Calculations on Pb3(B3O7)(NO3) (Pnma, #62) with rev-vdW-DF2 yield a conventional cell volume of 931.6 Å³ and a number of formula units Z of 4.

Calculations on BaMg(CO3)2 (R-3, #148) with r2SCAN yield a volume of the unit cell (hexagonal axes) of 365.4 Å³ and a number of atoms in the cell of 30.

Calculations on PbLa3Sb4Se4S8 (P1, #1) with r2SCAN+rVV10 yield a unit-cell volume (20 atoms) of 498.0 Å³.

With r2SCAN+rVV10, we obtain for K4ICl3 (Cmmm) a volume of the conventional unit cell of 535.5 Å³ and a number of atoms in the cell of 16.

With HISS, we obtain for VCo4Al3 (P4/mmm, #123) (remark: doubtful: the cell isn't fully relaxed) a unit cell volume of 95.35 Å³, a number of formula units Z of 1 and a volume per atom of 11.92 Å³.

With PET-OMat-S (machine-learned potential), we obtain for WC-type ZrSe (P-6m2, #187) a cell volume (2 atoms) of 40.45 Å³ and a volume per atom of 20.22 Å³.

Calculations on MnFePd6 (P4/mmm, #123) with PBE yield a unit cell volume (Z = 1) of 118.9 Å³.

Calculations on As2OS2 (C2/m) with HSE06+D3 yield a unit cell volume of 383.5 Å³ and a number of atoms in the cell of 20.

Calculations on ordered Cd0.4Hg0.4Zn0.2Se0.8S0.2 (Cm, #8) with HSE06 yield a conventional cell volume (20 atoms) of 543.5 Å³.

Calculations on CdS (P-6m2, #187) with PBE+D3(BJ) yield a unit cell volume of 40.90 Å³ and a number of atoms in the cell of 2.

With r2SCAN, we obtain for Nd2HfBO2N3 (Pnma, #62) a unit cell volume (Z = 4) of 459.7 Å³.

With HSE06, we obtain for La2PtCuAl4 (Amm2, #38) a cell volume V of 334.9 Å³ and a number of formula units Z of 2.

Calculations on TiSiN2O (Cc, #9) with r2SCAN yield a volume of the conventional unit cell (Z = 4) of 281.6 Å³.

Calculations on K2SrCdNiS4 (Cm) with MACE-MPA-0 (machine-learned potential) yield a volume of the conventional unit cell of 488.0 Å³ and a number of atoms in the cell of 18.

With rev-vdW-DF2, we obtain for Pd3SeS5 (R3, #146) a volume of the conventional unit cell (hexagonal axes, 27 atoms) of 476.0 Å³.

Calculations on InB3P2Sb2 (P-4m2, #115) with LAK yield a cell volume V of 149.6 Å³ and a number of formula units Z of 1.

With PET-OMat-S (machine-learned potential), we obtain for wurtzite CuCl (P63mc) a cell volume V of 78.83 Å³ and a number of formula units Z of 2.

Calculations on Ta6NbAl (Cmmm) with r2SCAN yield a volume of the unit cell of 282.9 Å³ and a number of formula units Z of 2.

Calculations on B2 RuTi with PBEsol yield a conventional cell volume of 28.22 Å³ and a number of atoms in the cell of 2.

With r2SCAN, we obtain for ZnHfN2 (Pna21) a unit cell volume of 213.9 Å³ and a number of formula units Z of 4.

Calculations on Br (I4/m, #87) with r2SCAN+rVV10 yield a cell volume (16 atoms) of 552.6 Å³.

Calculations on RhGa2O6 (Pnnm) with PET-OMat-S (machine-learned potential) yield a conventional cell volume (18 atoms) of 199.8 Å³.

With r2SCAN, we obtain for stannite-type Cu2CdSiTe4 a cell volume (Z = 2) of 448.0 Å³.

With PBEsol, we obtain for matlockite-type BaFCl (P4/nmm, #129) a unit cell volume of 136.1 Å³ and a number of atoms in the cell of 6.

With r2SCAN, we obtain for Rh2Pd5Au6Hg2Cd12 (Cmmm, #65) a cell volume of 973.1 Å³, a number of atoms in the cell of 54 and a volume per atom of 18.02 Å³.

Calculations on CuPt3 (Pmmm) with LDA yield a unit cell volume (Z = 1) of 55.67 Å³.

With PBE, we obtain for fcc Ir a cell volume (4 atoms) of 58.00 Å³.

Calculations on Sr2MgMoO6 (I4/m) with PBEsol yield a unit cell volume (Z = 2) of 243.8 Å³.

With MACE-MPA-0 (machine-learned potential), we obtain for AlPd3 (Pm-3m) a unit cell volume (Z = 1) of 60.18 Å³ and a volume per atom of 15.05 Å³.

Calculations on Zn2SSe (R3m) with PBEsol yield a unit cell volume (hexagonal axes) of 248.6 Å³, a number of formula units Z of 3 and a volume per atom of 20.72 Å³.

With r2SCAN, we obtain for ordered Cs0.2K0.8Br (I4/mmm, #139) a cell volume V of 785.0 Å³ and a number of atoms in the cell of 20.

Calculations on Ta4NiPt (I422, #97) with r2SCAN yield a unit cell volume (12 atoms) of 198.5 Å³ and a volume per atom of 16.54 Å³.